Computed values

Q: What does DFT (r2SCAN) give for Fr2S2O6 (P63mc)?
A: The conventional cell volume is 429.0 Å³, the number of formula units Z is 2 and the volume per atom is 21.45 Å³.

Q: What does DFT (r2SCAN) give for SrAg₂Al₃ (P6/mmm, #191)?
A: The conventional cell volume is 121.1 Å³ and the number of formula units Z is 1.

Q: What does DFT (r2SCAN) give for Ni₇Zn (Fm3̄m, #225)?
A: The cell volume V is 344.0 Å³ and the number of atoms in the cell is 32.

Q: What does PET-OMAD-S+D3(BJ) (machine-learned potential) give for ordered GaP₀.₂As₀.₈ (R3m, #160)?
A: The unit cell volume (hexagonal axes, 30 atoms) is 644.6 Å³.

Q: What does PBEsol+D3(BJ) give for H₆O₂ICl (R3m, #160)?
A: The cell volume (hexagonal axes) is 392.7 Å³ and the number of formula units Z is 3.

Q: What does DFT (r2SCAN) give for D022 niobium trialuminide?
A: The volume of the unit cell is 125.7 Å³, the number of atoms in the cell is 8 and the volume per atom is 15.72 Å³.

Q: What does PET-OMat-S (machine-learned potential) give for In₄AlNSb₄ (R3m, #160)?
A: The unit cell volume (hexagonal axes) is 935.7 Å³, the number of formula units Z is 3 and the volume per atom is 31.19 Å³.

Task: estimate the r²SCAN+rVV10 result for Ba₂MnCu₂ (P3̄m1, #164).
Answer: volume of the conventional unit cell 155.2 Å³ and number of formula units Z 1

Task: estimate the MACE-MPA-0 (machine-learned potential) result for ThSi2-type yttrium disilicide.
Answer: cell volume V (12 atoms) 229.3 Å³

Q: What does DFT-PBEsol give for antiferroelectric potassium cyanide?
A: The conventional cell volume is 133.1 Å³ and the number of formula units Z is 2.

Task: estimate the DFT (r2SCAN) result for SrRh₆Sn₃As (P6̄m2, #187).
Answer: unit cell volume (Z = 1) 195.7 Å³

Task: estimate the PET-OMAD-S (machine-learned potential) result for Sn6Se2S3 (C2).
Answer: volume of the conventional unit cell 539.9 Å³, number of formula units Z 2 and volume per atom 24.54 Å³

Task: estimate the DFT (r2SCAN) result for HgGa₄P₄Te (R3m, #160).
Answer: conventional cell volume (hexagonal axes, 30 atoms) 678.5 Å³

Task: estimate the MACE-MPA-0 (machine-learned potential) result for LaYTaNbO₈ (C2, #5).
Answer: volume of the unit cell (24 atoms) 323.0 Å³

Q: What does DFT-PBEsol give for Sb₄Ga₃P₅As₂ (R3m, #160)?
A: The volume of the conventional unit cell (hexagonal axes) is 1099 Å³ and the number of atoms in the cell is 42.

Task: estimate the r²SCAN+rVV10 result for In5As2PSO2 (Pmm2).
Answer: volume of the conventional unit cell 278.7 Å³ and number of formula units Z 1

Q: What does vdW-DF-cx give for GeS2 (P63mc)?
A: The unit-cell volume is 117.1 Å³ and the number of atoms in the cell is 6.

Q: What does r²SCAN+D4 give for (CO2)(BF3)(CF4)(ClO2F)2 (C2)?
A: The unit cell volume (Z = 2) is 606.4 Å³.

Task: estimate the MACE-MPA-0 (machine-learned potential) result for CdHg₂ZnTe₄ (Cm, #8).
Answer: cell volume 560.6 Å³, number of formula units Z 2 and volume per atom 35.04 Å³

Task: estimate the optB88-vdW result for scheelite lithium gadolinium fluoride.
Answer: volume of the unit cell 301.0 Å³ and number of atoms in the cell 24

Task: estimate the hybrid DFT (HSE06) result for defect chalcopyrite Hg₂SnSe₄ (I4̄, #82).
Answer: volume of the conventional unit cell 409.2 Å³ and number of atoms in the cell 14

Q: What does DFT (r2SCAN) give for Na₃In(PO₄)₂ (P2₁/c, #14)?
A: The unit cell volume (56 atoms) is 663.0 Å³.

Q: What does r²SCAN0 give for LiMgSbO₄ (I4̄, #82)?
A: The unit cell volume is 1223 Å³ and the number of atoms in the cell is 112.

Task: estimate the hybrid DFT (HSE06) result for half-Heusler VCoSn.
Answer: unit cell volume 187.6 Å³ and number of atoms in the cell 12